DFT results

Compound; Symmetry; System; Functional; Remark; Result; experiment
tetragonal Co₂Pt (110) surface; I4/mmm, #139; 5.6 Å thick film; PBEsol+DMFT; -; γ 86.67 mJ/(mol K²); -
monoclinic Tl₂CO₃; C2/m, #12; -; r²SCAN+rVV10; -; "heat capacity at constant volume (50 K) 55.2 J/(mol K); heat capacity at constant volume (100 K) 81.0 J/(mol K); heat capacity at constant volume (200 K) 98.4 J/(mol K); heat capacity at constant volume (298 K) 109.2 J/(mol K); heat capacity at constant volume (600 K) 130.8 J/(mol K); heat capacity at constant volume (1000 K) 141.0 J/(mol K)"; -
Ca3Ga4Ge6; C2/m; -; r²SCAN; -; "E_above_hull 1 meV per atom; cohesive energy per atom 3.60 eV per atom; density of states at the Fermi energy 0.08 per eV per atom; bare electronic specific heat coefficient γ 2.5 mJ/(mol K²); crystal density 5.01 g cm⁻³"; -
B11 TiAg; P4/nmm, #129; -; PBEsol+DMFT; -; γ 1.920 mJ/(mol K²); -
LaAu4Al; Cmmm; -; r²SCAN; -; "E_above_hull 34 meV per atom; cohesive energy per atom 4.19 eV per atom; density of states at the Fermi energy 0.41 per eV per atom; bare electronic specific heat coefficient γ 5.82 mJ/(mol K²); crystal density 12.92 g cm⁻³; E_form (SOC) -0.674 eV per atom"; -
monoclinic Ti₂Mo₂C₃; C2/m, #12; -; PBEsol+DMFT; -; γ 6.524 mJ/(mol K²); -
cubic V₈C₇; P4₃32, #212; -; r²SCAN; -; "lattice vibrational entropy at 50 K 3 J/(mol K); lattice vibrational entropy at 100 K 26 J/(mol K); lattice vibrational entropy at 200 K 110 J/(mol K); lattice vibrational entropy at 298 K 196 J/(mol K); lattice vibrational entropy at 600 K 406 J/(mol K); lattice vibrational entropy at 1000 K 585 J/(mol K)"; -
orthorhombic Y₂Ni₅Zn₅; Pmmm, #47; -; r²SCAN; -; "E_above_hull 1 meV per atom; cohesive energy per atom 3.63 eV per atom; density of states at the Fermi energy 0.51 per eV per atom; bare electronic specific heat coefficient γ 14.5 mJ/(mol K²); crystal density 7.51 g cm⁻³"; -
body-centered cubic Pd; -; -; PBEsol+DMFT; -; γ 3.399 mJ/(mol K²); Pd (Fm-3m): Sommerfeld coefficient = 9.42 mJ/(mol K²) (low-temperature calorimetry)
orthorhombic Ru₃CoNi₂; Pmmm, #47; -; PBEsol+DMFT; -; γ 33.882 mJ/(mol K²); -
tetragonal La₂PdZn₃Ga₄; P4̄m2, #115; -; r²SCAN; -; "E_above_hull 32 meV per atom; cohesive energy per atom 3.41 eV per atom; density of states at the Fermi energy 0.38 per eV per atom; bare electronic specific heat coefficient γ 9.0 mJ/(mol K²); crystal density 7.30 g cm⁻³"; -
amorphous As₃₅In₁₇Se₄₈; -; -; r²SCAN+rVV10; a learned potential made the glass; "vibrational entropy (300 K) 4.96 k_B per atom; zero-point vibrational energy 25.4 meV per atom"; -